DFT results

r2SCAN with HSE06 band edges gives Li_Sr in MgO6Sr2Te (C2/m) an emission width at 300 K (electron capture at charge 0) of 0.68 eV.